| crystal | space group | system | functional | remark | result |
|---|---|---|---|---|---|
| SrRu2P2 | I4/mmm | - | PBEsol+DMFT | - | maximum long-time d-shell magnetic moment in the paramagnetic phase 0.072 μB; instantaneous d-shell moment (maximum over sites) 1.426 μB; quasiparticle mass renormalization 1.081 |
| LuV0.25P0.75O4 | I41/amd | random alloy | HSE06 | - | computed E_gap with SO coupling 5.01 eV |
| triclinic C28H20Fe2N4O20Sr | P-1, #2 | - | r2SCAN+rVV10 | - | second-order elastic constant C44 10.5 GPa; second-order elastic constant C55 7.7 GPa; second-order elastic constant C66 12.5 GPa; second-order elastic constant C14 4.7 GPa; second-order elastic constant C15 0.0 GPa; second-order elastic constant C16 -1.4 GPa |
| monoclinic Mg2C3 | C2/m, #12 | at a temperature of 600 K | r²SCAN | - | lattice thermal conductivity κL of an individual 100 nm crystallite along the a axis 5.8 W/m·K; lattice thermal conductivity κL of an individual 100 nm crystallite along the b axis 4.8 W/m·K; single-grain lattice thermal conductivity κl (c axis, 100 nm grain) 5.5 W/m·K |
| tetragonal Rb5Fe3O6 | I-42d, #122 | - | r2SCAN+U | - | second-order elastic constant C11 61.7 GPa; second-order elastic constant C12 46.7 GPa; second-order elastic constant C13 32.4 GPa; second-order elastic constant C33 48.3 GPa; second-order elastic constant C44 12.1 GPa; second-order elastic constant C66 30.5 GPa |
| triclinic Li3BP2O8 | P-1, #2 | p-type carriers | HSE06+SOC | The holes are so heavy that they may hop rather than move in bands, which the calculation assumes | peak thermoelectric power factor per relaxation time at room temperature 6.6 ×10¹⁰ W/(m K² s); peak thermoelectric power factor per relaxation time at 600 K 7.5 ×10¹⁰ W/(m K² s); peak thermoelectric power factor per relaxation time at 900 K 7.4 ×10¹⁰ W/(m K² s) |
| RbBi3S5 | Pnma | - | r2SCAN+rVV10 | - | rms displacement u_rms of S along [100] at T = 298 K 0.129 Å; b-axis RMS displacement of S at 298 K 0.109 Å; u_rms of S along c at 298 K 0.126 Å |
| tetragonal LiCuO | I4/mmm, #139 | H_i center, under the most favorable growth conditions for the defect | r2SCAN with HSE06 band edges | - | defect formation energy ΔHD,q (q = +1, EF = EV) 1.19 eV; defect formation energy ΔHD,q (q = 0, EF = EV) 1.81 eV; defect formation energy ΔHD,q (q = -1, EF = EV) 3.42 eV |
| orthorhombic Cu2ZnSiS4 | - | - | r²SCAN | - | copper phonon band centre 121 cm-1; zinc phonon band centre 143 cm-1; silicon phonon band centre 381 cm-1; sulfur phonon band centre 286 cm-1 |
| a-Al2O3–BaO (50.4 mol% Al2O3, 49.6 mol% BaO) | - | - | r2SCAN+rVV10 | a learned potential made the glass | density ρ 3.91 g/cc |
| (114)-oriented tetragonal Ni4Zn3Ge surface | I4/mmm, #139 | spin-restricted | r²SCAN | - | electron work function 4.85 eV |
| NdMnB4 | Pbam | - | r²SCAN | - | shear modulus G 168 GPa; Young's modulus of elasticity 379 GPa; Poisson ratio 0.13; density ρ 6.40 g/cc; incompressibility K 167 GPa; universal anisotropy factor AU 0.17 |
| tetragonal Rb2K2OI2 | I4/mmm, #139 | V_O center | DD-RSH-CAM | further charges may be stable | double donor level (2+/+) above Ev 1.84 eV; double donor level (2+/+) below Ec 2.58 eV; donor level (+/0) above Ev 3.52 eV; donor level (+/0) below Ec 0.91 eV |
| monoclinic Na2Zn2Se3 | C2/c, #15 | - | r2SCAN+rVV10 | - | density ρ 4.30 g/cc; energy relative to the most stable decomposition products 8 meV atom⁻¹; cohesive energy per atom 2.99 eV per atom |
| Ba2Au6GeSb | C2/m | - | r²SCAN | - | Fermi-level density of states 0.35 per eV per atom |
| hexagonal NdPdAs | P6_3/mmc, #194 | p-type carriers | HSE06 | - | thermoelectric power at 900 K and a carrier density of 1e+18 cm⁻³ -12 μV K⁻¹; thermoelectric power at 900 K and a carrier density of 1e+19 cm⁻³ -12 μV K⁻¹; thermoelectric power at 900 K and a carrier density of 1e+20 cm⁻³ -8 μV K⁻¹; thermoelectric power at 900 K and a carrier density of 1e+21 cm⁻³ 27 μV K⁻¹ |